DFT results

Within r²SCAN+rVV10, BiSb7Te12 (C2/m) is found to have a vertical distance between the top and bottom atoms of a layer of 7.46 Å, a layer strain upon isolation from the bulk of -0.5 %, an interlayer d-spacing of the bulk of 10.35 Å and a distance of closest approach between atoms of different layers of 3.82 Å.

NiGa2Se4 (P-3m1) was studied in r²SCAN+rVV10, where its vertical distance between the top and bottom atoms of a layer equals 9.40 Å, its layer strain upon isolation from the bulk equals 0.0 %, its interlayer d-spacing of the bulk equals 12.69 Å and its distance of closest approach between atoms of different layers equals 3.95 Å.